## matlockite-type SrBrF
r2SCAN + SOC results
valence split off energy: 0.50 eV
valence spin splitting: 0.00 meV
valence spin splitting coefficient α: 0.00 eV Å
conduction spin splitting: 0.00 meV
conduction spin splitting coefficient α: 0.00 eV Å

## Ta2PdSe6 (C2/m)
r2SCAN + SOC results
remark: The undoped crystal's own electrons and holes change the coefficient by 10 μV/K or more up to 10²⁰ per cm³ at 300 K, up to 10²⁰ at 600 K and up to 10²¹ at 900 K, and the second set's often at heavier doping and lower temperature too. Those values, of which some even have their sign reversed, hang on the overlap, and on giving electrons and holes the same relaxation time. r2SCAN can close a real gap
undoped conductivity over relaxation time (300 K): 49 ×10¹⁸ per Ω m s
undoped conductivity over relaxation time (600 K): 50 ×10¹⁸ per Ω m s
undoped conductivity over relaxation time (900 K): 52 ×10¹⁸ per Ω m s

## hexagonal CoO
PBEsol+DMFT at 600 K with no U on the anions results
photon energy at which an insulator's absorption reaches 5 per μm by DMFT: 3.1 eV
absorption coefficient at 633 nm by DMFT: 2.3 per μm
reflectance at 633 nm by DMFT: 11 %
gap of the paramagnet in DMFT's optics: 1.2 eV
solar absorptance of an insulator's 200 nm film by DMFT: 29 %

## Ca2Sc3Bi4 (P21/c)
r2SCAN+rVV10 results
plasma frequency: 0.95 eV
rms Fermi velocity: 1.54 ×10⁵ m/s
resistivity times mean free path: 92.5 ×10⁻¹⁶ Ω m²
lowest plasma frequency: 0.92 eV
highest plasma frequency: 0.98 eV
resistivity times mean free path along best axis: 88.1 ×10⁻¹⁶ Ω m²

## YAsTe (Pnma)
r2SCAN+rVV10 results
mean on site force constant (Y): 116 N/m
mean on site force constant (As): 108 N/m
mean on site force constant (Te): 103 N/m

## C7H9N2O4P (P-1)
r2SCAN+rVV10 results
energy of formation: -0.57 eV per atom

## YZr5Si5O20(PO4) (C222)
DFT (r2SCAN) results
hole mass (along b): 2.2 m_e
hole mass (along a): 8.4 m_e

## Ba2Au4Zn3Al (P-4m2)
DFT (r2SCAN) results
width of hyperbolic range: 0.00 eV
mean interband ε2 from 800 to 2500 nm: 42